First-principles data

CdAl$_{4}$As$_{4}$Te [R3m, no. 160], with the lattice vectors of CdAl$_{4}$P$_{4}$Te by PET-OMAD-S (machine-learned potential) (remark: without LO-TO splitting) → ω$_{max}$(Γ) 397 cm-1
B1 titanium(IV) carbide, -0.75% axial strain in the [001] direction by MEAM (force field) (remark: without LO-TO splitting) → ω$_{max}$(Γ) 708 cm-1
Sn$_{2}$InSbSe$_{5}$ [Cmc2$_{1}$, no. 36] by rVV10 (remark: without LO-TO splitting) → ω$_{max}$(Γ) 225 cm-1
InGa$_{3}$AlAs$_{5}$ [R3m, no. 160] by B3LYP (remark: without LO-TO splitting) → ω$_{max}$(Γ) 362 cm-1